Crystal	Symmetry	Method	Electronic heat capacity coefficient γ$_{el}$ (r2SCAN functional) [mJ/(mol K²)]
GaPdY$_{2}$	P2$_{1}$/m, no. 11	r²SCAN with the coupling to phonons	8.84
Cu$_{3}$GeSe$_{4}$	I-42m, no. 121	r²SCAN with the coupling to phonons	13.48
Al$_{2}$Be$_{3}$Ni	P6$_{3}$/mmc, no. 194	r²SCAN with the coupling to phonons	2.49
NiPdSn2	Pmc21	r²SCAN with the coupling to phonons	3.28
Hf3ZrN4	R-3m	r²SCAN with the coupling to phonons	10.51
TiPt5Cd2	P4/mmm	r²SCAN with the coupling to phonons	5.46
AlNbTi$_{2}$C$_{2}$	P6$_{3}$/mmc, no. 194	r²SCAN with the coupling to phonons	7.50
Zr$_{6}$ON$_{5}$	C2/m, no. 12	r²SCAN with the coupling to phonons	20.94
In$_{3}$S$_{4}$	Cmmm, no. 65	r²SCAN with the coupling to phonons	2.85